Simulation summary

1. Y6AsP2Te3 [C2/m]: r2SCAN+rVV10 E_f -1.8 eV/atom
2. Mg3Hg2Se5 [I-4m2]: r2SCAN+rVV10 (remark: without LO-TO splitting) highest-frequency Γ mode without LO–TO splitting 320 cm-1